Computed values

compound & space group & case & theory & result \\
\hline
Ni3Cr2O8 (nickel chromium oxide) & C2221 & 300 K & r²SCAN+U & intragrain lattice thermal conductivity along a for a grain size of 100 nm 6.2 W/(m·K); phonon thermal conductivity in the b direction inside one 100 nm grain 4.7 W/(m·K); intragrain lattice thermal conductivity along c for a grain size of 100 nm 6.5 W/(m·K) \\
CrTiWO6 (chromium titanium tungsten oxide) & P42nm & - & r²SCAN+U & calculated direct band gap 1.23 eV; bandgap calculated with spin–orbit coupling (SOC) 1.20 eV \\